DFT results

Mg1 O6 Rh1 Y2 (R3) was studied in r²SCAN, where its calculated non-polar reference's band gap equals 0.17 eV.
F3 K1 O1 Te1 (P2₁) was studied in r²SCAN, where its calculated non-polar reference's band gap equals 4.11 eV.